Simulation summary

According to r2SCAN, monoclinic Zr₂ZnP (space group No. 11) has a mean interband ε2 from 800 to 2500 nm of 25.

At the r2SCAN level, hexagonal Sc₃Pt₃Al₂ (space group No. 193) shows a mean interband ε2 from 800 to 2500 nm of 34.

At the r2SCAN level, monoclinic Rh₄SiSb₃ (space group No. 6) shows a mean interband ε2 from 800 to 2500 nm of 16.

At the r2SCAN level, tetragonal Mn₃Si (space group No. 139) shows a mean interband ε2 from 800 to 2500 nm of 25.

According to r2SCAN, orthorhombic PdAu₅Zn₆ (space group No. 65) has a mean interband ε2 from 800 to 2500 nm of 14.

According to r2SCAN, Ni6RhZn (space group Fmmm) has a mean interband ε2 from 800 to 2500 nm of 61.

According to r2SCAN, Sc3ZnAl3Si2 (space group P-62m) has a mean interband ε2 from 800 to 2500 nm of 30.

According to r2SCAN, CaCo4Ge6 (space group I-42m) has a mean interband ε2 from 800 to 2500 nm of 12.

According to r2SCAN, CaScAu2Ga2 (space group P-3m1) has a mean interband ε2 from 800 to 2500 nm of 15.

According to r2SCAN+rVV10, orthorhombic TaPtSe₅ (space group No. 63) has a mean interband ε2 from 800 to 2500 nm of 17.

According to r2SCAN, NbMo3Ga2C2 (space group P3m1) has a mean interband ε2 from 800 to 2500 nm of 34.

According to r2SCAN, monoclinic TiPt₂Zn₃ (space group No. 12) has a mean interband ε2 from 800 to 2500 nm of 35.

At the r2SCAN level, orthorhombic V₂Ru₅Si (space group No. 55) shows a mean interband ε2 from 800 to 2500 nm of 46.

At the r2SCAN level, orthorhombic TiNi (space group No. 62) shows a mean interband ε2 from 800 to 2500 nm of 46.

At the r2SCAN level, hexagonal ScIrAs (space group No. 189) shows a mean interband ε2 from 800 to 2500 nm of 24.

At the r2SCAN level, monoclinic Y₄GeSeS₂ (space group No. 10) shows a mean interband ε2 from 800 to 2500 nm of 7.1.

According to r2SCAN, monoclinic Pt₃Ge₂Si₂ (space group No. 12) has a mean interband ε2 from 800 to 2500 nm of 29.

At the r2SCAN level, trigonal LiGdCu₂P₂ (space group No. 164) shows a mean interband ε2 from 800 to 2500 nm of 11.

According to r2SCAN, tetragonal ThCoSi₃ (space group No. 107) has a mean interband ε2 from 800 to 2500 nm of 31.

At the r2SCAN+rVV10 level, rhombohedral BaMo₆Te₈ (space group No. 148) shows a mean interband ε2 from 800 to 2500 nm of 6.9.

At the r2SCAN level, orthorhombic SrIrAl₄ (space group No. 51) shows a mean interband ε2 from 800 to 2500 nm of 12.

According to r2SCAN, hexagonal La₂Ni₃Si (space group No. 194) has a mean interband ε2 from 800 to 2500 nm of 44.

According to r2SCAN, orthorhombic Pd₃Ag₃Au₂ (space group No. 47) has a mean interband ε2 from 800 to 2500 nm of 20.

At the r2SCAN level, Ca2Rh2B (space group C2/c) shows a mean interband ε2 from 800 to 2500 nm of 24.